DFT results

AuInGa (F-43m) by DFT (r2SCAN) → energy above hull 33 meV/atom, cohesive energy 3.12 eV/atom, states at Fermi level 0.30 per eV per atom, unenhanced Sommerfeld coefficient 2.16 mJ/(mol K²), density 9.83 g/cm³, formation energy with spin-orbit coupling -0.257 eV/atom
Sr2Ag4Zn3Al (P-4m2) by DFT (r2SCAN) → energy above hull 56 meV/atom, cohesive energy 2.52 eV/atom, states at Fermi level 0.43 per eV per atom, unenhanced Sommerfeld coefficient 10.1 mJ/(mol K²), density 6.33 g/cm³